DFT results

Compound, Space group, Functional, Cell volume V [Å³], Number of atoms in the cell
PtNiAl3, "P21/m, No. 11", SG4, 147.3, 10